Mg2FeIr5B2 in P4/mbm by r2SCAN -> average QTAIM charge of Mg 1.66 e, average QTAIM charge of Fe 0.73 e, average QTAIM charge of Ir -0.87 e, average QTAIM charge of B 0.13 e
KClO4 in Pnma, orthorhombic by r2SCAN -> average QTAIM charge of K 0.91 e, average QTAIM charge of Cl 3.34 e, average QTAIM charge of O -1.06 e
MnRh3In2 in Cmmm, orthorhombic by r2SCAN -> average QTAIM charge of Mn 0.85 e, average QTAIM charge of Rh -0.73 e, average QTAIM charge of In 0.67 e
ScHfTi in Cmcm, orthorhombic by r2SCAN -> average QTAIM charge of Sc 1.00 e, average QTAIM charge of Hf -0.95 e, average QTAIM charge of Ti -0.04 e
BaCu2AlS4 in I222, orthorhombic by r2SCAN -> average QTAIM charge of Ba 1.52 e, average QTAIM charge of Cu 0.55 e, average QTAIM charge of Al 2.35 e, average QTAIM charge of S -1.24 e
YPSe3S in P-1, triclinic by r²SCAN+rVV10 -> average QTAIM charge of Y 1.98 e, average QTAIM charge of P 0.74 e, average QTAIM charge of Se -0.60 e, average QTAIM charge of S -0.92 e
LiNbCoGa in F-43m by r2SCAN -> average QTAIM charge of Li 0.81 e, average QTAIM charge of Nb 0.85 e, average QTAIM charge of Co -1.16 e, average QTAIM charge of Ga -0.50 e
Li3RhF6 in R-3, rhombohedral by r2SCAN -> average QTAIM charge of Li 0.92 e, average QTAIM charge of Rh 1.65 e, average QTAIM charge of F -0.74 e
CaPt2In in P6_3/mmc, hexagonal by r2SCAN -> average QTAIM charge of Ca 1.41 e, average QTAIM charge of Pt -1.05 e, average QTAIM charge of In 0.69 e
HfTiV2Ge2 in I4mm, tetragonal by r2SCAN -> average QTAIM charge of Hf 1.38 e, average QTAIM charge of Ti 1.26 e, average QTAIM charge of V 0.48 e, average QTAIM charge of Ge -1.79 e
ScRhIn in P-62m by r2SCAN -> average QTAIM charge of Sc 1.55 e, average QTAIM charge of Rh -1.45 e, average QTAIM charge of In -0.11 e
LiNdSn in P6_3mc, hexagonal by r2SCAN -> average QTAIM charge of Li 0.84 e, average QTAIM charge of Nd 1.39 e, average QTAIM charge of Sn -2.23 e